Q: What does r²SCAN give for Cu4In in I4/m?
A: The unit cell volume (10 atoms) is 133.6 Å³.

Task: estimate the r²SCAN result for CaNi2SiP in P4/nmm.
Answer: unit cell volume (10 atoms) 143.5 Å³

Task: estimate the DFT-LDA result for inverse perovskite Sr3SnO.
Answer: unit cell volume (5 atoms) 126.6 Å³

Task: estimate the EAM (force field) result for FeCoNi in I4mm.
Answer: unit cell volume 67.22 Å³, number of atoms in the cell 6 and volume per atom 11.20 Å³

Q: What does r²SCAN give for anatase-type ZrO2 in I4_1/amd?
A: The unit cell volume (Z = 4) is 172.3 Å³.

Q: What does r²SCAN give for NaCuFe4O8 in R3m?
A: The unit cell volume (hexagonal axes, 42 atoms) is 457.0 Å³.

Q: What does HSE give for FeNi7 in Fm-3m?
A: The unit cell volume (Z = 4) is 355.0 Å³ and the volume per atom is 11.09 Å³.

Q: What does GGA-PBE give for Mg(HCO2)2 in I-42d?
A: The unit cell volume (Z = 4) is 1365 Å³ and the volume per atom is 37.93 Å³.

Q: What does GGA-PBEsol give for Ta2Ir5Co in Amm2?
A: The unit cell volume is 227.9 Å³, the number of atoms in the cell is 16 and the volume per atom is 14.24 Å³.

Q: What does r²SCAN give for Na3BiO3 in I-43m?
A: The unit cell volume is 886.5 Å³ and the number of formula units Z is 8.

Task: estimate the PET-OMAD-S (machine-learned potential) result for HfMoSi in Pnma.
Answer: unit cell volume 194.3 Å³ and number of formula units Z 4

Task: estimate the HSE result for MgFe2O4 in Cmcm.
Answer: unit cell volume 271.0 Å³, number of atoms in the cell 28 and volume per atom 9.680 Å³

Q: What does HSE06+D3 give for AgSbS2 in Pnma?
A: The unit cell volume (16 atoms) is 354.6 Å³.

Q: What does GGA-PBEsol give for GeSiAs2O in Cc?
A: The unit cell volume is 407.4 Å³ and the number of formula units Z is 4.

Q: What does PBE+U give for Rb2CrW3O12 in C2/m?
A: The unit cell volume (Z = 2) is 550.4 Å³.

Q: What does PET-OMAD-S (machine-learned potential) give for HgCd3Se2Te2 in R3m?
A: The unit cell volume (hexagonal axes) is 749.9 Å³ and the number of formula units Z is 3.

Task: estimate the MACE-MPA-0 (a learned potential that was trained on PBE), at its own relaxed structure and not DFT's result for B1 RbI.
Answer: unit cell volume (Z = 4) 413.8 Å³

Q: What does GGA-PBEsol give for Hf4Zr2CN5 in Cm?
A: The unit cell volume is 280.0 Å³ and the number of atoms in the cell is 24.

Q: What does GAM give for BeZn3TeS3 in R3m?
A: The unit cell volume (hexagonal axes, Z = 3) is 515.6 Å³.

Q: What does GGA-PBEsol give for Sc2ZnGeO6 in R3?
A: The unit cell volume (hexagonal axes) is 322.0 Å³ and the number of atoms in the cell is 30.

Q: What does GGA-PBE give for Os2P in Fm-3m?
A: The unit cell volume (Z = 4) is 174.1 Å³.

Q: What does GGA-PBEsol give for Hf2Al5Ga in C222?
A: The unit cell volume is 268.9 Å³ and the number of atoms in the cell is 16.

Task: estimate the GGA-PBEsol result for KRuO3 in P4/mmm.
Answer: unit cell volume 57.32 Å³ and number of atoms in the cell 5

Q: What does HSE give for Nb8Co in I4/mmm?
A: The unit cell volume is 304.5 Å³ and the number of formula units Z is 2.

Task: estimate the rVV10 result for MnS2 in P-3m1.
Answer: unit cell volume (Z = 1) 54.10 Å³

Q: What does GGA-PBEsol give for Mn5CdS in P4/mmm?
A: The unit cell volume is 91.60 Å³ and the number of formula units Z is 1.

Task: estimate the RPBE result for orthorhombic perovskite NaMnF3.
Answer: unit cell volume (Z = 4) 280.6 Å³ and volume per atom 14.03 Å³

Q: What does r²SCAN give for α-Sn?
A: The unit cell volume is 283.0 Å³, the number of atoms in the cell is 8 and the volume per atom is 35.37 Å³.

Task: estimate the r2SCAN+U result for LiV2O5 in Cmc2_1.
Answer: unit cell volume 400.3 Å³, number of formula units Z 4 and volume per atom 12.51 Å³

Q: What does r²SCAN give for Hf3Zn3O in Fd-3m?
A: The unit cell volume (112 atoms) is 1708 Å³ and the volume per atom is 15.25 Å³.

Q: What does HSE give for Sb4SiSe2S6 in R3m?
A: The unit cell volume (hexagonal axes) is 1039 Å³ and the number of atoms in the cell is 39.

Q: What does rigid-ion Morse (force field) give for LiNbO3-type MgTiO3?
A: The unit cell volume (hexagonal axes, 30 atoms) is 308.6 Å³.